r²SCAN run on rhombohedral Ga₂HfTe₄ in R3̄m, #166 finished: cell volume (hexagonal axes, Z = 3) = 673.0 Å³, volume per atom = 32.05 Å³
r2SCAN+rVV10 run on monoclinic BaB₂O₄ in P2₁/c, #14 finished: volume of the conventional unit cell = 310.0 Å³, number of formula units Z = 4, volume per atom = 11.07 Å³